crystal & space group & case & functional & constant-volume heat capacity at 298 K (PBEsol, harmonic approximation) [J/(mol K)] & observed \\
\hline
LuTeF & Pnma, No. 62 & - & PBEsol, harmonic, at constant volume & 69.9 & - \\
Ta$_2$ReTc & Fm$\bar{3}$m, No. 225 & - & PBEsol, harmonic, at constant volume & 94.0 & - \\
half-Heusler HfIrSb & - & element: Sb & PBEsol, harmonic, at constant volume & 71.7 & - \\
Ca$_3$AsCl$_3$ & Pm$\bar{3}$m, No. 221 & - & PBEsol, harmonic, at constant volume & 165.9 & - \\
BaPdBi & P6$_3$/mmc, No. 194 & - & PBEsol, harmonic, at constant volume & 73.5 & - \\
TlLaO$_2$ & R$\bar{3}$m, No. 166 & - & PBEsol, harmonic, at constant volume & 89.6 & - \\
tolovkite (IrSbS) & P213 & - & PBEsol, harmonic, at constant volume & 67.8 & - \\
Heusler LiPd$_2$Si & - & - & PBEsol, harmonic, at constant volume & 87.6 & - \\
ZrNbGaC & P$\bar{6}$m2, No. 187 & - & PBEsol, harmonic, at constant volume & 82.4 & - \\
ScAu2 & I4/mmm & element: Au & PBEsol, harmonic, at constant volume & 71.7 & - \\
Tl$_2$ZnSnSe$_4$ & I$\bar{4}$2m, No. 121 & - & PBEsol, harmonic, at constant volume & 193.6 & - \\
NaN$_3$ & I4/mcm, No. 140 & element: Na & PBEsol, harmonic, at constant volume & 71.6 & NaN3 (R-3m): heat capacity = 19.1 cal/(mol K) (273 to 373 K, mean over the temperature range) \\
KMo$_3$Te$_3$ & P6$_3$/m, No. 176 & - & PBEsol, harmonic, at constant volume & 165.9 & - \\
RuGe & Pm$\bar{3}$m, No. 221 & element: Ge & PBEsol, harmonic, at constant volume & 46.8 & - \\
BeHfF$_6$ & P1, No. 1 & - & PBEsol, harmonic, at constant volume & 153.6 & - \\
NbBeB & I41md & - & PBEsol, harmonic, at constant volume & 47.7 & - \\